Computed values

Compound; Symmetry; System; Theory; Result
AuGe2S2; C2/m; -; HSE06 + spin-orbit coupling; "conductivity-to-relaxation-time ratio (undoped, most conductive direction, 300 K) 260 ×10¹⁸ per Ω m s; conductivity-to-relaxation-time ratio (undoped, most conductive direction, 600 K) 260 ×10¹⁸ per Ω m s; conductivity-to-relaxation-time ratio (undoped, most conductive direction, 900 K) 260 ×10¹⁸ per Ω m s; undoped electrical conductivity normalised by relaxation time τ (second principal axis, 300 K) 110 ×10¹⁸ per Ω m s; undoped electrical conductivity normalised by relaxation time τ (second principal axis, 600 K) 110 ×10¹⁸ per Ω m s; undoped electrical conductivity normalised by relaxation time τ (second principal axis, 900 K) 100 ×10¹⁸ per Ω m s"
ordered Ba0.75Sr0.25C2; C2; shear strain of +3.6% between the [100] and [010] directions; r2SCAN+SOC; calculated energy gap 2.5 eV
Br6GdIn2Na; C2; -; r2SCAN+rVV10; net magnetization 0.23 T
Mg10SrZn2; Fmmm; -; r2SCAN; "number of 3d electrons per zinc atom in filled states 10; occupied Zn 3d band centre relative to EF -7.46 eV"